DFT results

Sr2AuZn4Ga3 in P-4m2, No. 115
functional: DFT (r2SCAN)
electrons per atom (filled shells, Ga 4p): 3.3
band centre from the Fermi level (filled shells, Ga 4p): -2.31 eV

YIrSb in Pnma
functional: DFT (r2SCAN)
electrons per atom (filled shells, Sb 5p): 3.5
band centre from the Fermi level (filled shells, Sb 5p): -4.06 eV